Calculated properties

Ag3Au3In(0 0 1) surface (Ama2), another cut by r2SCAN => surface energy per unit area 0.83 J/m^2
Pu2Rh2In(1 0 0) surface (P4/mbm), 11.1 Å film by PET-OMat-S (machine-learned potential) => surface energy per unit area 1.18 J/m^2
Cr4SnS8 (F-43m), (001) surface, 10.0 Å film by PBEsol => surface energy per unit area 0.34 J/m^2
BaSb2Te4 (Pnma), (100) surface by r2SCAN+rVV10 => surface energy per unit area 0.37 J/m^2
CoV(1 1 0) surface (Pm-3m), 6.1 Å film by r2SCAN (remark: doubtful) => surface energy per unit area 2.82 J/m^2
Zn7MnV16O48(0 1 0) surface (C2/m) by r2SCAN => surface energy per unit area 0.89 J/m^2
ZrMoN(0 0 1) surface (P4/nmm) by r2SCAN+rVV10 => surface energy per unit area 1.79 J/m^2
ZrNb2C2 (Immm), (001) surface by r2SCAN => surface energy per unit area 2.72 J/m^2